{"formula": "HfPdPt", "sg": "I4mm", "xc": "r2SCAN", "hafnium 5d occupation number per atom": 2.8, "centroid of the occupied Hf 5d PDOS (EF = 0) [eV]": -2.84, "palladium 4d occupation number per atom": 9.3, "centroid of the occupied Pd 4d PDOS (EF = 0) [eV]": -2.93, "platinum 5d occupation number per atom": 9.0, "centroid of the occupied Pt 5d PDOS (EF = 0) [eV]": -3.19}
{"formula": "C2H5FeN2O2S", "sg": "P2_1/c", "xc": "r2SCAN+rVV10", "nitrogen 2p occupation number per atom": 2.9, "N 2p-band center vs. VBM (occupied states) [eV]": -6.53, "hydrogen 1s occupation number per atom": 0.7, "H 1s-band center vs. VBM (occupied states) [eV]": -5.30, "sulfur 3p occupation number per atom": 4.2, "S 3p-band center vs. VBM (occupied states) [eV]": -3.18}
{"formula": "Lu2Ir3Si5", "sg": "Ibam", "xc": "r2SCAN", "lutetium 5d occupation number per atom": 2.3, "centroid of the occupied Lu 5d PDOS (EF = 0) [eV]": -3.34, "lutetium 4f occupation number per atom": 14, "centroid of the occupied Lu 4f PDOS (EF = 0) [eV]": -5.06, "iridium 5d occupation number per atom": 8.1, "centroid of the occupied Ir 5d PDOS (EF = 0) [eV]": -3.85}
{"formula": "Li(NH3)B3H8", "sg": "Cc", "xc": "r2SCAN+rVV10", "boron 2p occupation number per atom": 2.6, "B 2p-band center vs. VBM (occupied states) [eV]": -1.92, "nitrogen 2p occupation number per atom": 4.4, "N 2p-band center vs. VBM (occupied states) [eV]": -3.39, "hydrogen 1s occupation number per atom": 0.8, "H 1s-band center vs. VBM (occupied states) [eV]": -3.06}
{"formula": "NiPd12Bi3", "sg": "P4/mmm", "xc": "r2SCAN", "nickel 3d occupation number per atom": 8.6, "centroid of the occupied Ni 3d PDOS (EF = 0) [eV]": -2.23, "palladium 4d occupation number per atom": 9.4, "centroid of the occupied Pd 4d PDOS (EF = 0) [eV]": -2.73, "bismuth 6s occupation number per atom": 1.7, "centroid of the occupied Bi 6s PDOS (EF = 0) [eV]": -11.36}
{"formula": "Ti6MoAl3", "sg": "P2_1/m", "xc": "r2SCAN", "titanium 3d occupation number per atom": 2.9, "centroid of the occupied Ti 3d PDOS (EF = 0) [eV]": -1.42, "molybdenum 4d occupation number per atom": 5.5, "centroid of the occupied Mo 4d PDOS (EF = 0) [eV]": -1.79, "aluminum 3p occupation number per atom": 2.5, "centroid of the occupied Al 3p PDOS (EF = 0) [eV]": -2.59}
{"formula": "LaCoSb2", "sg": "I4/mmm", "xc": "r2SCAN", "antimony 5s occupation number per atom": 1.6, "centroid of the occupied Sb 5s PDOS (EF = 0) [eV]": -9.56, "antimony 5p occupation number per atom": 3.5, "centroid of the occupied Sb 5p PDOS (EF = 0) [eV]": -2.99}
{"formula": "C8H12N2O6", "sg": "P21/c", "xc": "r2SCAN+rVV10", "nitrogen 2p occupation number per atom": 3.6, "N 2p-band center vs. VBM (occupied states) [eV]": -4.98}